Calculated properties

SnO on MoSSe | r2SCAN+rVV10 with HSE06 band edges (remark: this method failed a lab check: barrier for holes) | valence-band offset (MoSSe minus SnO) 0.575 eV
vertical Mo0.5W0.5Se2/CdI2 heterostructure of monolayers | r2SCAN+rVV10 with HSE06 band edges (remark: this method failed a lab check: barrier for holes) | valence-band offset (CdI2 minus Mo0.5W0.5Se2) -1.233 eV
vertical PtSeS/Mo0.25W0.75Se2 heterostructure of monolayers | r2SCAN+rVV10 with HSE06 band edges (remark: this method failed a lab check: barrier for holes) | valence-band offset (Mo0.25W0.75Se2 minus PtSeS) 1.28 eV
vertical InOCl/PtTe2 heterostructure of monolayers | r2SCAN+rVV10 with HSE06 band edges (remark: this method failed a lab check: barrier for holes) | valence-band offset (PtTe2 minus InOCl) 4.02 eV
PtTeSe on MoO3 | r2SCAN+rVV10 with HSE06 band edges (remark: unreliable, as it has next to no gap; this method failed a lab check: barrier for holes) | valence-band offset (MoO3 minus PtTeSe) -2.71 eV
vertical In2Se3-oct/TeO2 heterostructure of monolayers | r2SCAN+rVV10 with HSE06 band edges (remark: this method failed a lab check: barrier for holes) | valence-band offset (TeO2 minus In2Se3-oct) 0.269 eV
vertical MgBr2/WTeSe heterostructure of monolayers | r2SCAN+rVV10 with HSE06 band edges (remark: this method failed a lab check: barrier for holes) | valence-band offset (WTeSe minus MgBr2) 2.67 eV
vertical TiNBr/Mo0.25W0.75Te2 heterostructure of monolayers | r2SCAN+rVV10 with HSE06 band edges (remark: unreliable, as it has next to no gap; this method failed a lab check: barrier for holes) | valence-band offset (Mo0.25W0.75Te2 minus TiNBr) 1.315 eV
vertical MoSTe/Mo0.25W0.75S2 heterostructure of monolayers | r2SCAN+rVV10 with HSE06 band edges (remark: this method failed a lab check: barrier for holes) | valence-band offset (Mo0.25W0.75S2 minus MoSTe) -1.16 eV
WTe2 on PdSe2 | r2SCAN+rVV10 with HSE06 band edges (remark: this method failed a lab check: barrier for holes) | valence-band offset (PdSe2 minus WTe2) -1.143 eV